compound	symmetry	theory	phonon energy at which the cumulative resistivity at 77 K reaches 50% of its total [meV]
SrPtSi$_3$	I4mm	PBEsol + spin-orbit coupling	15
Pd$_3$Se$_2$	R32	r²SCAN	13